DFT results

formula; symmetry; system; theory; solution energy of Se on the C site [eV]; E_sol(Se_C) at the solubility limit [eV]; ΔV per Se-for-C substitution [Å3]
TiV2C2; Immm; dilute Se solute; r2SCAN; 2.26; 4.33; 14.0